TaRuSb(110) (F-43m) with an IrGe(011) (Pnma) overlayer by r²SCAN+rVV10 → shortest distance across 2.46 Å, interface dipole 0.791 eV
GeTe(11-20) (R3m) with a Cu6Sn5(001) (C2/c) overlayer by r²SCAN+rVV10 → shortest distance across 2.46 Å
Fm-3m Ir(100) on Pm-3m SrTiO3(100) by r²SCAN+rVV10 → shortest distance across 2.07 Å, interface dipole 1.28 eV
CaSb2O6(10-11) (P-31m) with a Zn(0001) (P63/mmc) overlayer by r²SCAN+rVV10 → shortest distance across 1.92 Å, interface dipole -0.89 eV
I4/mmm TiGa3(101) on Pbcn MgTe2O5(010) by r²SCAN+rVV10 → shortest distance across 1.83 Å, interface dipole -0.0120 eV
Cmcm ZrSi2(010) on Pmc21 AlGaN2(100) [wurtzite (11-20)] by r²SCAN+rVV10 → shortest distance across 2.16 Å, interface dipole -0.57 eV
CdTe(111)B (F-43m) with a Zr3Al3C5(0001) (P63/mmc) overlayer by r²SCAN+rVV10 → shortest distance across 2.60 Å, interface dipole -2.66 eV
Bi2O2Se(103) (I4/mmm) with a Ni3S2(01-12) (R32) overlayer by r²SCAN+rVV10 → shortest distance across 1.84 Å
ScSe(100) (Fm-3m) with a TaP(001) (I41md) overlayer by r²SCAN+rVV10 → shortest distance across 2.62 Å
Pnma NiSi(011) on P63/mmc BN(0001) by r²SCAN+rVV10 → shortest distance across 3.30 Å, interface dipole 0.67 eV
MgSiAs2(100) (I-42d) with a Hf3Al3C5(0001) (P63/mmc) overlayer by r²SCAN+rVV10 → shortest distance across 2.37 Å, interface dipole -1.48 eV
CaO(100) (Fm-3m) with a La2Sn2O7(100) (Fd-3m) overlayer by r²SCAN+rVV10 → shortest distance across 1.96 Å